Simulation summary

Crystal & Symmetry & Functional & Driving force (−ΔE) for reaction with solid copper [eV per Cu atom] & Weight gain in the first step of copper uptake [%] \\
\hline
HfNF & Imma, no. 74 & DFT (r2SCAN) & 0.00 & 0.0 \\